DFT results

| formula | space group | case | theory | remark | result |
|---|---|---|---|---|---|
| Y6Ag2C | P21/c | - | r2SCAN meta-GGA | - | ⟨V_Bader⟩(Y) 20.2 Å3; ⟨V_Bader⟩(Ag) 42.6 Å3; ⟨V_Bader⟩(C) 19.9 Å3 |
| SrSbO2Te | Cmcm | - | r2SCAN shifted to the HSE06 gap | - | refractive index at 589 nm for light polarized along a 0.60; refractive index n_b at 589 nm 2.31; RI at 589 nm (along c) 0.45 |
| a-(La2O3)0.617(TiO2)0.261(Y2O3)0.122 | - | - | r2SCAN+rVV10 | a learned potential made the glass; this method failed its lab check; its conductivities tend to be low | thermal conductivity at 100 K from Allen-Feldman theory 0.434 W m⁻¹ K⁻¹; thermal conductivity at 150 K from Allen-Feldman theory 0.572 W m⁻¹ K⁻¹; thermal conductivity at 200 K from Allen-Feldman theory 0.662 W m⁻¹ K⁻¹; thermal conductivity at 250 K from Allen-Feldman theory 0.721 W m⁻¹ K⁻¹; thermal conductivity at 400 K from Allen-Feldman theory 0.807 W m⁻¹ K⁻¹; thermal conductivity at 500 K from Allen-Feldman theory 0.832 W m⁻¹ K⁻¹ |
| Tl2MgGeSe4 | I-42m | - | HSE06 hybrid DFT | - | calculated minimum direct band gap 1.03 eV; calculated band gap with SOC 0.82 eV; calculated direct band gap with SOC 0.82 eV |
| Mg2Ni7 | C2/m | - | r2SCAN meta-GGA | - | ⟨V_Bader⟩(Mg) 5.4 Å3; ⟨V_Bader⟩(Ni) 14.1 Å3 |
| CdSnTeO6 | P321 | - | r2SCAN meta-GGA | - | Cd 4d orbital occupancy per atom 9.9; band center ε_4d − E_VBM of occupied Cd states -5.60 eV; Sn 5s orbital occupancy per atom 0.6; band center ε_5s − E_VBM of occupied Sn states -6.56 eV; Sn 5p orbital occupancy per atom 0.9; band center ε_5p − E_VBM of occupied Sn states -3.97 eV |
| Sc5Sn | Cmcm | - | r2SCAN meta-GGA | - | modulus of rigidity (G) 36 GPa; elastic modulus (E) 91 GPa |
| MnRhPd6 | C2/m | - | r2SCAN meta-GGA | - | DOS at the Fermi level 0.97 per eV per atom |
| AuGaSnS4 | I-4 | - | DFT (PBEsol) | - | Debye temperature from elastic constants 200.7 K |
| LiSr3Be3(BO3)3F4 | R3m | - | r2SCAN meta-GGA | - | EFG tensor eigenvalue V_zz for B 2.74 ×10²¹ V/m²; B-site field-gradient asymmetry parameter 0.02; magnitude of e²qQ/h at the B site 2.69 MHz; highest B NQR frequency 1.35 MHz |
| C13H9N5O5Zn | C2/c | - | r2SCAN + SOC | - | VB spin splitting 0.00 meV; valence-band spin-splitting coefficient α 0.00 eV Å; SOC-induced conduction-band spin splitting 0.00 meV; conduction-band spin-splitting coefficient α 0.00 eV Å |
| ordered Cs1.5Rb0.5Te | P-4m2 | - | r2SCAN+rVV10 | - | calculated band gap 2.02 eV |
| Bi2HgSe4 | R-3m | - | r2SCAN+rVV10 | - | magnetic moment 0.00 μB per atom |
| Pd7CuAs2 | I4/mmm | (100)-oriented surface, 7.9-Å-thick slab | HSEsol | - | electron work function 4.74 eV |
| Sr6ScAl(BO3)6 | R-3 | - | r2SCAN meta-GGA | - | modulus of rigidity (G) 55 GPa; elastic modulus (E) 139 GPa |
| Ac2WMoN6 | P4mm | - | r2SCAN meta-GGA | - | enthalpy of formation -1.12 eV atom⁻¹ |